Calculations on LaAu6Si2 (space group P4/mmm) with DFT (r2SCAN) yield a cell volume (9 atoms) of 168.7 Å³ and a volume per atom of 18.75 Å³.